Computed values

crystal  space group  functional  remark  volume [Å³ per atom]
HfTiPd₄  Cmmm, No. 65  PBEsol  doubtful: it relaxed to a cell whose proportions differ from the given one's by over 8%  15.8